When Al₈Fe₄Yb [I4/mmm, tetragonal] is calculated with r2SCAN, the K0 is 113 GPa.
When Sn₂PbTe₃ [P-3m1, trigonal] is calculated with HSE06, the calculated energy band gap is 0.42 eV.